Calculations on KCmNb6Cl18 (R3) with r²SCAN+rVV10 yield a depth of the other spin channel's band edge below the valence band maximum of 0.00 eV and an E_CBM(opposite spin) − E_CBM of 0.00 eV.
Calculations on a random alloy of Co2MnGa0.25Sb0.75 (Fm-3m) with DFT (r2SCAN) yield a ΔH_f of -0.19 eV per atom.